Computed values

## orthorhombic GeS (Cmcm)
rev-vdW-DF2 results
volume of the conventional unit cell (Z = 4): 161.3 Å³

## monoclinic KNaNb2S6 (Cm)
PBEsol results
volume of the conventional unit cell (20 atoms): 440.9 Å³

## monoclinic K2Pb2Se3 (C2/c)
r2SCAN+rVV10 results
volume of the conventional unit cell (Z = 4): 922.6 Å³

## tetragonal MnFe4 (I4/mmm)
r2SCAN-L results
volume of the conventional unit cell: 112.5 Å³
number of formula units Z: 2